At the r2SCAN meta-GGA level, tetragonal ordered MgHf0.5Zr4.5 in P4/mmm shows a Fermi-level DOS including spin-orbit effects of 1.09 per eV per atom and an atomization energy per atom with SOC of 4.94 eV atom⁻¹.
According to r²SCAN+U, CsBa2NpI8 in P2/m has a modulus of the Np atomic spin moment with SO coupling of 3.74 Bohr magnetons and a total spin magnetic moment with spin-orbit coupling of 3.89 μB per formula unit.
At the r2SCAN meta-GGA level, SrNi2Si in Pmmn shows a ρ × λ (worst axis) of 154 ×10⁻¹⁶ Ω m².
According to r²SCAN+SOC, monoclinic ZrTe2Br2 in C2/m has a magnitude of the valence-band spin splitting of 0.00 meV, a linear spin-splitting coefficient for holes of 0.00 eV Å, a spin-orbit-induced spin splitting in the conduction band of 0.00 meV and a linear spin-splitting coefficient of the conduction band of 0.00 eV Å.